Calculated properties

Mg2SiO4 in P-3m1, interstitial Si
functional: DD-RSH-CAM
remark: further charges may be stable
transition level above valence band (+4/+2): 4.80 eV
transition level below conduction band (+4/+2): 4.31 eV
transition level above valence band (+2/0): 6.58 eV
transition level below conduction band (+2/0): 2.53 eV

zinc-blende GaAs in F-43m, Bi on Ga's site
functional: DD-RSH-CAM
remark: further charges may be stable
transition level above valence band (+2/+1): 0.45 eV
transition level below conduction band (+2/+1): 1.07 eV
transition level above valence band (+1/0): 0.91 eV
transition level below conduction band (+1/0): 0.61 eV

ordered Ga$_{0.5}$Al$_{0.5}$P in R3m, missing Ga atom
functional: hybrid DFT (HSE06)
remark: further charges may be stable
transition level above valence band (+3/+2): 0.18 eV
transition level below conduction band (+3/+2): 2.08 eV
transition level above valence band (+2/+1): 0.33 eV
transition level below conduction band (+2/+1): 1.93 eV
transition level above valence band (+1/-2): 1.22 eV
transition level below conduction band (+1/-2): 1.04 eV

Cu$_{2}$CdGeTeSe$_{3}$ in Cm, missing Ge atom
functional: r2SCAN+rVV10 with HSE06 band edges
transition level above valence band (-1/-2): 0.60 eV
transition level below conduction band (-1/-2): 0.20 eV

InGaZnO4 in P2/m, N on O's site next to interstitial F, an ordered alloy
functional: DFT (r2SCAN)
remark: N_O–F_i can rearrange into a lower defect
transition level above valence band (-1/-2): 1.65 eV

orthorhombic-I zirconia, N-for-O substitution, crystallographic site 8c, frac. coords. [0.0, 0.02, 0.74]
functional: r2SCAN with HSE06 band edges
remark: further charges may be stable
transition level above valence band (+3/+2): 1.54 eV
transition level below conduction band (+3/+2): 3.83 eV

KAuSe in Cmcm, missing Au atom
functional: r2SCAN+rVV10 with HSE06 band edges
transition level above valence band (+1/0): 0.36 eV
transition level below conduction band (+1/0): 2.38 eV
transition level above valence band (0/-1): 0.53 eV
transition level below conduction band (0/-1): 2.21 eV

Si2(CN2)N2 in Aea2, interstitial W
functional: r2SCAN with HSE06 band edges
remark: further charges may be stable
transition level above valence band (0/-1): 4.06 eV
transition level below conduction band (0/-1): 1.72 eV
transition level above valence band (-1/-3): 5.03 eV
transition level below conduction band (-1/-3): 0.75 eV

zinc-blende GaSb in F-43m, Ga on Sb's site
functional: r2SCAN+rVV10 with HSE06 band edges
remark: further charges may be stable
transition level above valence band (0/-1): 0.12 eV
transition level below conduction band (0/-1): 0.75 eV
transition level above valence band (-1/-2): 0.27 eV
transition level below conduction band (-1/-2): 0.61 eV

Ga$_{4}$SnSb$_{2}$Se in I$\bar{4}$2m, C-for-Sb substitution
functional: hybrid DFT (HSE06)
transition level above valence band (0/-1): 0.02 eV
transition level below conduction band (0/-1): 0.65 eV

amorphous O$_{60}$La$_{40}$, C interstitial defect, averaged over sites
functional: hybrid DFT (HSE06)
remark: this method failed its lab check; a learned potential made the glass; often metastable
transition level above valence band (+1/-1): 3.42 eV
transition level below conduction band (+1/-1): 1.37 eV
transition level above valence band (0/-2): 3.36 eV
transition level below conduction band (0/-2): 1.43 eV

Ca$_{5}$Al$_{2}$P$_{6}$ in Pbam, Ge-for-P substitution, Wyck. 4h, x/a = 0.01, y/b = 0.41, z/c = 0.5
functional: hybrid DFT (HSE06)
transition level above valence band (+1/0): 0.15 eV
transition level below conduction band (+1/0): 1.04 eV
transition level above valence band (0/-1): 0.64 eV
transition level below conduction band (0/-1): 0.55 eV

Cd$_{2}$ZnSe$_{2}$S in Cmc2$_{1}$, missing Zn atom
functional: hybrid DFT (HSE06)
remark: further charges may be stable
transition level above valence band (+2/0): 0.49 eV
transition level below conduction band (+2/0): 1.54 eV
transition level above valence band (0/-2): 0.86 eV
transition level below conduction band (0/-2): 1.17 eV

diamond (carbon), Sn at a substitutional site next to Sn at a substitutional site
functional: hybrid DFT (HSE06)
remark: Sn_C–Sn_C(0) may not be converged; Sn_C–Sn_C(-2) may not be converged
transition level above valence band (0/-2): 4.57 eV
transition level below conduction band (0/-2): 0.74 eV

barium dititanate in Pnma, F-for-O substitution, crystallographic site 4c, frac. coords. [0.1, 0.25, 0.92]
functional: hybrid DFT (HSE06)
remark: further charges may be stable
transition level above valence band (+1/0): 3.83 eV
transition level below conduction band (+1/0): 0.70 eV

4H-silicon carbide, B-for-Si substitution next to a H interstitial defect
functional: DFT (r2SCAN)
transition level above valence band (0/-1): 2.65 eV

Cu$_{2}$MgSiSeS$_{3}$ in Cm, P-for-Si substitution
functional: r2SCAN with HSE06 band edges
transition level above valence band (+1/0): 1.56 eV
transition level below conduction band (+1/0): 1.12 eV
transition level above valence band (0/-1): 1.69 eV
transition level below conduction band (0/-1): 1.00 eV
transition level above valence band (-1/-2): 2.42 eV
transition level below conduction band (-1/-2): 0.26 eV

monoclinic hafnium oxide, In-for-Hf substitution next to a Cu interstitial defect
functional: DFT (r2SCAN)
transition level above valence band (+2/+1): 0.57 eV
transition level above valence band (+1/0): 2.07 eV

ordered Mg$_{0.5}$Hg$_{0.25}$Cd$_{0.25}$Se in I$\bar{4}$2m, In-for-Cd substitution
functional: r2SCAN+rVV10 with HSE06 band edges
transition level above valence band (+1/0): 1.96 eV
transition level below conduction band (+1/0): 0.02 eV

Na$_{5}$Pr$_{4}$Si$_{4}$O$_{16}$F in I$\bar{4}$, N-for-O substitution, on the 8g position, fractional coordinates 0.05, 0.18, 0.22
functional: hybrid DFT (HSE06)
remark: 4f levels left out
transition level above valence band (+1/0): 1.39 eV
transition level below conduction band (+1/0): 4.85 eV
transition level above valence band (0/-1): 2.54 eV
transition level below conduction band (0/-1): 3.70 eV

BiInTe$_{2}$ in R3m, H interstitial defect
functional: r2SCAN+rVV10 with HSE06 band edges
remark: The perfect crystal gains by a distortion that a defect or a carrier set off in another calculation, so it is probably unstable at 0 K, and these numbers are for the undistorted form
transition level above valence band (0/-1): 0.00 eV
transition level below conduction band (0/-1): 0.15 eV

Au3NbTe4 in P-43m, Mo on Nb's site
functional: hybrid DFT (HSE06)
transition level above valence band (+1/0): 0.62 eV
transition level below conduction band (+1/0): 0.96 eV
transition level above valence band (0/-1): 1.06 eV
transition level below conduction band (0/-1): 0.51 eV

zinc oxide, Co-for-Zn substitution
functional: hybrid DFT (HSE06)
transition level above valence band (+1/0): 0.99 eV
transition level below conduction band (+1/0): 1.54 eV

rubidium triiodide in Pnma, H interstitial defect
functional: hybrid DFT (HSE06)
remark: further charges may be stable
transition level above valence band (+1/-1): 1.21 eV
transition level below conduction band (+1/-1): 1.37 eV

Sr$_{2}$ZnSbP in P2$_{1}$/m, O-for-Sb substitution
functional: r2SCAN+rVV10 with HSE06 band edges
transition level above valence band (+1/-1): 0.30 eV
transition level below conduction band (+1/-1): 0.69 eV

lithium aluminum nitride in Ia$\bar{3}$, N on the Al site
functional: r2SCAN with HSE06 band edges
transition level above valence band (-2/-3): 3.54 eV
transition level below conduction band (-2/-3): 0.61 eV

CuAlTeSe in Cc, missing Se atom
functional: hybrid DFT (HSE06)
transition level above valence band (+2/0): 0.34 eV
transition level below conduction band (+2/0): 1.82 eV
transition level above valence band (0/-1): 1.09 eV
transition level below conduction band (0/-1): 1.07 eV
transition level above valence band (-1/-2): 1.61 eV
transition level below conduction band (-1/-2): 0.55 eV

skippenite (Bi2TeSe2) in R-3m, Pb on Bi's site
functional: DD-RSH-CAM
transition level above valence band (0/-1): 0.00 eV
transition level below conduction band (0/-1): 1.08 eV

high-temperature barium germanate, interstitial O
functional: DD-RSH-CAM
transition level above valence band (+2/+1): 1.21 eV
transition level below conduction band (+2/+1): 6.42 eV
transition level above valence band (+1/0): 2.75 eV
transition level below conduction band (+1/0): 4.87 eV
transition level above valence band (0/-1): 4.68 eV
transition level below conduction band (0/-1): 2.95 eV

SrZnPF in P4/nmm, C-for-P substitution
functional: hybrid DFT (HSE06)
remark: further charges may be stable
transition level above valence band (0/-1): 0.56 eV
transition level below conduction band (0/-1): 1.15 eV

Sr4As2O in I4/mmm, O on As's site
functional: r2SCAN+rVV10 with HSE06 band edges
transition level above valence band (+1/0): 1.34 eV
transition level below conduction band (+1/0): 0.49 eV

AgGa$_{3}$As$_{2}$Se$_{2}$ in P$\bar{4}$m2, Si-for-Ga substitution, 1d site at (0, 0, 0.5)
functional: DD-RSH-CAM
transition level above valence band (+1/0): 1.19 eV
transition level below conduction band (+1/0): 0.00 eV